First-principles data

## CuHgSeI (space group Pmma)
an independent-particle absorption spectrum (r2SCAN, shifted to HSE06's gap) results
calculated height of the onset of absorption above the band gap: 0.12 eV
birefringence at 589 nm: 0.582
refractive index at 589 nm: 3.09

## Sr$_{5}$Sn$_{2}$As$_{6}$ (space group Pbam, orthorhombic)
an independent-particle absorption spectrum (r2SCAN, shifted to r2SCAN+rVV10's gap) results
calculated height of the onset of absorption above the band gap: 0.27 eV

## Cu$_{2}$CdGeSe$_{3}$S (space group Cm, monoclinic)
an independent-particle absorption spectrum (r2SCAN+rVV10, shifted to HSE06's gap) results
calculated height of the onset of absorption above the band gap: 0.04 eV
birefringence at 589 nm: 0.222
refractive index at 589 nm: 3.35